Simulation summary

TaIrCo4 in F-43m / HSE06 / E_f: -0.27 eV per atom
CdMnPuO6 in P-31c / r2SCAN+U / net magnetic moment μ: 0.56 μ_B/atom
C11H10N2O2S2 in P-1, no. 2 / r2SCAN+rVV10 / calculated bandgap energy: 2.54 eV
Cd4HgS4Se in R3m, no. 160 / LAK / calculated bandgap energy: 0.79 eV